Simulation summary

CaMg8Cu4 (I4/mmm)
functional: r2SCAN
unit cell volume (Z = 2): 487.8 Å³

InGaSe2 (P4/mmm)
functional: vdW-DF-cx
unit cell volume: 91.11 Å³
number of formula units Z: 1

BaZrPb2Se7 (Imma)
functional: PBEsol
unit cell volume (44 atoms): 1328 Å³

Mg6HgS6Se (R3m)
functional: r²SCAN+rVV10
unit cell volume (hexagonal axes): 983.4 Å³
number of formula units Z: 3